{"compound": "orthoferrite TmFeO₃", "method": "r2SCAN+U", "Cv (T = 50 K) [J/(mol K)]": 15.5, "Cv (T = 100 K) [J/(mol K)]": 39.5, "Cv (T = 200 K) [J/(mol K)]": 78.5, "Cv (T = 298 K) [J/(mol K)]": 98.0, "Cv (T = 600 K) [J/(mol K)]": 117.0, "Cv (T = 1000 K) [J/(mol K)]": 122.0}
{"compound": "Li₃Pd₂Be₁₃", "space_group": "No. 187", "method": "r2SCAN, quasi-harmonic to first order, at constant pressure, with the electrons' part, if any", "r2SCAN-calculated heat capacity Cp at 300 K [J/(mol K)]": 328}
{"compound": "Ti2Ru3IrAl2", "space_group": "I-4m2", "method": "PBEsol+DMFT", "electronic specific heat coefficient C_el/T [mJ/(mol K²)]": 9.696}
{"compound": "Tb₂Co₂GeC", "space_group": "No. 71", "method": "r2SCAN, harmonic, at constant volume", "lattice specific heat at 298 K in the harmonic approximation (r2SCAN) [J/(mol K)]": 131.4}
{"compound": "CaMgPtGa₂", "space_group": "No. 44", "method": "r²SCAN", "energy above the hull (EAH) [meV per atom]": 73, "cohesive energy E_c [eV/atom]": 3.72, "electronic density of states at the Fermi level N(E_F) [per eV per atom]": 0.51, "γ_band [mJ/(mol K²)]": 6.00, "density [g/cm³]": 6.58, "ΔH_f (incl. SOC) [eV/atom]": -0.674}
{"compound": "Sr₇CaCo₄Fe₄O₂₄", "space_group": "No. 160", "method": "r2SCAN+U", "energy above the hull (EAH) [meV per atom]": 55, "electronic density of states at the Fermi level N(E_F) [per eV per atom]": 0.13, "γ_band [mJ/(mol K²)]": 12.4, "density [g/cm³]": 5.54}
{"compound": "CaIr2Si2", "space_group": "P4/nmm", "method": "r2SCAN, harmonic", "ω_upper/ω_lower of the lowest phonon gap (r2SCAN, 1 if none)": 1.43, "r2SCAN zero-point vibrational energy [meV per atom]": 39.9, "harmonic vibrational entropy at 298 K from r2SCAN [J/(mol K)]": 147.5}
{"compound": "Mg₃FeO₆", "space_group": "No. 148", "method": "r2SCAN+U", "energy above the hull (EAH) [meV per atom]": 186, "electronic density of states at the Fermi level N(E_F) [per eV per atom]": 0.56, "γ_band [mJ/(mol K²)]": 13.3, "density [g/cm³]": 3.64}
{"compound": "NiNb₂O₆", "space_group": "No. 60", "method": "a learned potential, harmonic, at constant volume, without any electrons' part, on a structure that the potential relaxed and DFT didn't", "harmonic heat capacity at 298 K by a learned potential [J/(mol K)]": 166.5}
{"compound": "La2Zn5Al3", "space_group": "Ibam", "method": "r²SCAN", "energy above the hull (EAH) [meV per atom]": 17, "cohesive energy E_c [eV/atom]": 3.06, "electronic density of states at the Fermi level N(E_F) [per eV per atom]": 0.32, "γ_band [mJ/(mol K²)]": 7.5, "density [g/cm³]": 5.75}
{"compound": "DyFe₄Si₂", "space_group": "No. 136", "method": "PBEsol+DMFT", "electronic specific heat coefficient C_el/T [mJ/(mol K²)]": 58.660}
{"compound": "PaRu₃H", "space_group": "No. 221", "method": "r²SCAN", "energy above the hull (EAH) [meV per atom]": 0.0, "cohesive energy E_c [eV/atom]": 5.90, "electronic density of states at the Fermi level N(E_F) [per eV per atom]": 0.66, "γ_band [mJ/(mol K²)]": 7.80, "density [g/cm³]": 13.35, "ΔH_f (incl. SOC) [eV/atom]": -0.405}
{"compound": "IrPS", "space_group": "Pmn21", "method": "r2SCAN, harmonic, at constant volume", "lattice specific heat at 298 K in the harmonic approximation (r2SCAN) [J/(mol K)]": 61.8}
{"compound": "Ni₃PtO₆", "space_group": "No. 146", "method": "r2SCAN+U", "energy above the hull (EAH) [meV per atom]": 17, "electronic density of states at the Fermi level N(E_F) [per eV per atom]": 0.17, "γ_band [mJ/(mol K²)]": 4.1, "density [g/cm³]": 7.84, "ΔH_f (incl. SOC) [eV/atom]": -0.959}
{"compound": "Ca₄GeP₄", "space_group": "No. 137", "method": "r²SCAN", "Cv (T = 50 K) [J/(mol K)]": 45.9, "Cv (T = 100 K) [J/(mol K)]": 123.3, "Cv (T = 200 K) [J/(mol K)]": 187.2, "Cv (T = 298 K) [J/(mol K)]": 206.1, "Cv (T = 600 K) [J/(mol K)]": 219.6, "Cv (T = 1000 K) [J/(mol K)]": 222.3}
{"compound": "Pd6NiAg", "space_group": "P4/mmm", "system": "+0.5% uniaxial strain along [001]", "method": "PBEsol+DMFT", "electronic specific heat coefficient C_el/T [mJ/(mol K²)]": 25.824}